Simulation summary

With r²SCAN, we obtain for SrAg2InGa [#44] an rms Fermi velocity of 0.81 ×10⁶ m/s, an ω_log of 8.0 meV, an α²F(ω)/ω-weighted RMS phonon energy of 11 meV, an electron-phonon coupling constant λ times mean square phonon energy of 50 meV², a phonon energy at which the cumulative electron-phonon coupling λ(ω) reaches half its total of 7.8 meV and a maximum phonon energy of 24 meV.